According to optB86b-vdW, 3R-TaSe2 has a cell volume V (hexagonal axes, 9 atoms) of 198.0 Å³ and a volume per atom of 22.00 Å³.